Simulation summary

SrGe2O5 [#64] by DFT-r2SCAN → formation enthalpy -2.24 eV per atom